DFT results

the trigonal Mg3Nb6O11 (11-20)/tetragonal Si3Ge (112) [diamond structure (110)] heterojunction was studied in r2SCAN+rVV10 with HSE06 band edges, where its valence offset (film less substrate) equals -0.718 eV and its conduction offset (film less substrate) equals -0.362 eV. the orthorhombic BaCu2Se2 (100)/perovskite KMgH3 (110) heterojunction was studied in r2SCAN+rVV10 with HSE06 band edges, where its valence offset (film less substrate) equals 2.61 eV and its conduction offset (film less substrate) equals 0.68 eV. Within r2SCAN+rVV10 with HSE06 band edges, the tetragonal AgInS2 (110)/cubic ZnSe (110) heterojunction (remark: not checked against measurements) is found to have a valence offset (film less substrate) of -0.07 eV and a conduction offset (film less substrate) of -0.96 eV. Within r2SCAN+rVV10 with HSE06 band edges, the tetragonal BaS3 (001)/cubic KBr (100) heterojunction is found to have a valence offset (film less substrate) of 0.00 eV and a conduction offset (film less substrate) of -3.06 eV. the monoclinic XeF4 (10-2)/cubic InP (110) heterojunction was studied in r2SCAN+rVV10 with HSE06 band edges, where its valence offset (film less substrate) equals -0.574 eV and its conduction offset (film less substrate) equals 2.69 eV. Within r2SCAN+rVV10 with HSE06 band edges, the tetragonal ScVO4 (101)/cubic SrTiO3 (110) heterojunction is found to have a valence offset (film less substrate) of -0.134 eV and a conduction offset (film less substrate) of 0.670 eV. the cubic SrO (100)/cubic GeTe (100) heterojunction was studied in r2SCAN+rVV10 with HSE06 band edges, where its valence offset (film less substrate) equals -2.82 eV and its conduction offset (film less substrate) equals 1.68 eV. Within r2SCAN+rVV10 with HSE06 band edges, the rhombohedral InF3 (10-14)/cubic Y2O3 (110) heterojunction is found to have a valence offset (film less substrate) of -2.67 eV and a conduction offset (film less substrate) of -1.91 eV. the cubic K2O (110)/tetragonal SnO2 (110) heterojunction was studied in r2SCAN+rVV10 with HSE06 band edges, where its valence offset (film less substrate) equals 2.53 eV and its conduction offset (film less substrate) equals 2.89 eV. the tetragonal BaO2 (001)/cubic Ba2MgWO6 (100) heterojunction was studied in r2SCAN+rVV10 with HSE06 band edges, where its valence offset (film less substrate) equals 1.43 eV and its conduction offset (film less substrate) equals 0.999 eV. Within r2SCAN+rVV10, the tetragonal AlInP2 (100) [zincblende (110)]/cubic GaP (110) heterojunction (remark: not checked against measurements) is found to have a valence offset (film less substrate) of -0.02 eV and a conduction offset (film less substrate) of 0.01 eV. Within r2SCAN+rVV10 with HSE06 band edges, the cubic CsBr (110)/cubic Cu3NbS4 (110) heterojunction is found to have a valence offset (film less substrate) of -1.65 eV and a conduction offset (film less substrate) of 1.33 eV. the orthorhombic RuP2 (101)/loellingite FeAs2 (101) heterojunction was studied in r2SCAN+rVV10 with HSE06 band edges, where its valence offset (film less substrate) equals 0.0315 eV and its conduction offset (film less substrate) equals -0.246 eV. F-43m CdS(100) on P-4m2 InGaAs2(001) [zincblende (100)], fit 4 was studied in HSE06 (remark: not checked against measurements), where its valence offset (film less substrate) equals -1.17 eV and its conduction offset (film less substrate) equals 0.35 eV. the tetragonal Bi2O2Te (103)/monoclinic ZnAs2 (010) heterojunction was studied in r2SCAN+rVV10 with HSE06 band edges, where its valence offset (film less substrate) equals 0.52 eV. the tetragonal AgAlSe2 (101)/half-Heusler NbFeSb (110) heterojunction was studied in r2SCAN+rVV10 with HSE06 band edges, where its valence offset (film less substrate) equals -0.98 eV and its conduction offset (film less substrate) equals 0.07 eV. the trigonal Ge2Sb2Te5 (0001)/half-Heusler VFeSb (110) heterojunction was studied in r2SCAN+rVV10 with HSE06 band edges, where its valence offset (film less substrate) equals 0.52 eV and its conduction offset (film less substrate) equals -0.59 eV. Within r2SCAN+rVV10 with HSE06 band edges, P4/nmm LaOBr(001) on Im-3 IrP3(100) is found to have a valence offset (film less substrate) of -2.68 eV and a conduction offset (film less substrate) of 1.65 eV. Within r2SCAN+rVV10 with HSE06 band edges, the hexagonal PbI2 (0001)/tetragonal BaTiO3 (210) heterojunction is found to have a valence offset (film less substrate) of -1.02 eV and a conduction offset (film less substrate) of -2.10 eV. the cubic MgAl2O4 (110)/cubic CsPbCl3 (110) heterojunction was studied in r2SCAN+rVV10 with HSE06 band edges, where its valence offset (film less substrate) equals -2.58 eV. Within r2SCAN+rVV10 with HSE06 band edges, P-4m2 Ga2AsP(100) [zincblende (110)] on Fm-3m BaSe(100) is found to have a valence offset (film less substrate) of 0.86 eV and a conduction offset (film less substrate) of -0.05 eV. the cubic SrO (100)/c-BN (110) heterojunction, lattice match 2 was studied in r2SCAN+rVV10 with HSE06 band edges, where its valence offset (film less substrate) equals 0.882 eV and its conduction offset (film less substrate) equals -0.135 eV. Within r2SCAN+rVV10 with HSE06 band edges, the rhombohedral Sr3P2O8 (0001)/cubic Na2Se (111) heterojunction is found to have a valence offset (film less substrate) of -2.78 eV and a conduction offset (film less substrate) of 1.81 eV. Within r2SCAN+rVV10, the tetragonal InGaP2 (112) [zincblende (110)]/tetragonal AlGaAs2 (100) [zincblende (110)] heterojunction, lattice match 3 (remark: not checked against measurements) is found to have a valence offset (film less substrate) of -0.09 eV and a conduction offset (film less substrate) of -0.08 eV.